CsSc4O2N3 [P63/mmc] by r2SCAN+rVV10 → magnetic moment 0.00 μB/formula unit
ScZr3N5 [Cmcm] by r2SCAN meta-GGA → magnetic moment 0.00 μB/formula unit
LiFeBr4 [I-4] by r2SCAN0 (remark: other calculations of this phase find no net moment) → magnetic moment 5.00 μB/formula unit
rock-salt zirconium(II) oxide by r2SCAN meta-GGA → magnetic moment 0.00 μB/formula unit
Ni2InAlO5 [P21] by r2SCAN+U → magnetic moment 0.50 μB/formula unit